First-principles data

| compound | symmetry | functional | remark | result |
|---|---|---|---|---|
| 2H-CuGaO2 | - | rev-vdW-DF2 | - | unit cell volume (8 atoms) 91.07 Å³; volume per atom 11.38 Å³ |
| Ba2AgO2F | R-3m | DFT-PBEsol | - | unit-cell volume (hexagonal axes) 396.3 Å³; number of atoms in the cell 18 |
| orthorhombic Al2 Ru3 Ti1 | Cmmm, #65 | PET-MAD-S 1.6 (machine-learned potential) | - | volume of the unit cell 163.9 Å³; number of atoms in the cell 12 |
| Na3ScAl2Se6 | C2/m | DFT-r2SCAN | - | unit cell volume 521.0 Å³; number of atoms in the cell 24 |
| tetragonal Ag1 Al4 Ni3 | P4/mmm, #123 | DFT-r2SCAN | - | cell volume 102.6 Å³; number of formula units Z 1; volume per atom 12.83 Å³ |
| trigonal ordered Cd0.5Zn0.5Se | P3m1, #156 | DFT-PBEsol | - | unit cell volume (12 atoms) 302.1 Å³ |
| orthorhombic Bi3 P1 S2 | Immm, #71 | DFT-PBEsol | - | cell volume V (Z = 2) 292.7 Å³ |
| rhombohedral Co2 Ni1 Ru1 Si8 | R3m, #160 | MACE-MPA-0 (machine-learned potential) | - | conventional cell volume (hexagonal axes) 490.0 Å³; number of atoms in the cell 36 |
| monoclinic Al3 As2 Bi3 In3 P1 | Cm, #8 | r2SCAN+rVV10 | - | volume of the unit cell 704.8 Å³; number of atoms in the cell 24; volume per atom 29.37 Å³ |
| orthorhombic Ba1 F8 Mo2 | Immm, #71 | r2SCAN+D3(BJ) | not the ground state | unit cell volume 316.9 Å³; number of formula units Z 2; volume per atom 14.40 Å³ |
| hexagonal Be2 Hg1 S3 | P63mc, #186 | DFT-PBE | - | volume of the conventional unit cell 215.8 Å³; number of formula units Z 2; volume per atom 17.98 Å³ |
| trigonal ordered Mg0.5Zn0.5O | P3m1, #156 | PET-MAD-S 1.6 (machine-learned potential) | - | volume of the unit cell (4 atoms) 47.15 Å³ |